Computed values

hexagonal Hf3AlB8 (P6/mmm)
functional: r2SCAN
reflectivity for light of wavelength 450 nm: 50 %
reflectivity for light of wavelength 550 nm: 49 %
reflectivity for light of wavelength 633 nm: 50 %
reflectivity for light of wavelength 650 nm: 51 %

ScRh2Bi (Fm-3m)
functional: r2SCAN
Sc 3d electron count per atom (filled states): 1.8
occupied Sc 3d band center relative to the Fermi level: -2.83 eV
Rh 4d electron count per atom (filled states): 8.5
occupied Rh 4d band center relative to the Fermi level: -2.66 eV
Bi 6s electron count per atom (filled states): 1.6
occupied Bi 6s band center relative to the Fermi level: -12.36 eV